First-principles data

r²SCAN gives NbY5N6 (No. 12) an elastic constant C11 of 374 GPa, an elastic constant C12 of 95.8 GPa, an elastic constant C13 of 99.8 GPa, an elastic constant C22 of 375 GPa, an elastic constant C23 of 100 GPa and an elastic constant C33 of 372 GPa. r²SCAN predicts that AlNi2Gd2 (No. 71) has an elastic constant C11 of 148 GPa, an elastic constant C12 of 64.0 GPa, an elastic constant C13 of 83.8 GPa, an elastic constant C22 of 153 GPa, an elastic constant C23 of 52.7 GPa and an elastic constant C33 of 125 GPa. r2SCAN+rVV10 predicts that C10H5FO3 (No. 2) has an elastic constant C45 of -0.6 GPa, an elastic constant C46 of -3.6 GPa and an elastic constant C56 of -1.4 GPa. r2SCAN+rVV10 gives C12H16AuNS (No. 2) an elastic constant C11 of 13.9 GPa, an elastic constant C12 of 6.9 GPa, an elastic constant C13 of 10.2 GPa, an elastic constant C22 of 19.3 GPa, an elastic constant C23 of 3.2 GPa and an elastic constant C33 of 32.3 GPa. r²SCAN gives PdMgYb (No. 62) an elastic constant C44 of 35.1 GPa, an elastic constant C55 of 24.3 GPa and an elastic constant C66 of 34.0 GPa. r2SCAN+rVV10 predicts that ordered Sn0.75Ge0.25Se (No. 6) has an elastic constant C46 of 1.7 GPa. r²SCAN gives Mo3W4V2 (No. 164) an elastic constant C11 of 436 GPa, an elastic constant C12 of 190 GPa, an elastic constant C13 of 208 GPa, an elastic constant C33 of 423 GPa, an elastic constant C44 of 140 GPa and an elastic constant C14 of -24.7 GPa. r2SCAN+rVV10 gives La6IrS5 (C2/m) an elastic constant C44 of 42.8 GPa, an elastic constant C55 of 46.1 GPa, an elastic constant C66 of 34.4 GPa, an elastic constant C15 of -9.5 GPa, an elastic constant C25 of 12.1 GPa and an elastic constant C35 of 1.0 GPa. r2SCAN+U predicts that NiTb2BaO5 (No. 71) has an elastic constant C44 of 59.7 GPa, an elastic constant C55 of 100 GPa and an elastic constant C66 of 46.1 GPa. r2SCAN+rVV10 gives CaTeO3 (Pca21) an elastic constant C44 of 20.9 GPa, an elastic constant C55 of 12.7 GPa and an elastic constant C66 of 17.2 GPa. r2SCAN+U gives MnCoP2O7 (No. 1) an elastic constant C45 of -10.7 GPa, an elastic constant C46 of -6.7 GPa and an elastic constant C56 of -6.6 GPa. r²SCAN predicts that Co6NbSc5 (No. 71) has an elastic constant C11 of 215 GPa, an elastic constant C12 of 62.2 GPa, an elastic constant C13 of 74.1 GPa, an elastic constant C22 of 224 GPa, an elastic constant C23 of 65.7 GPa and an elastic constant C33 of 210 GPa.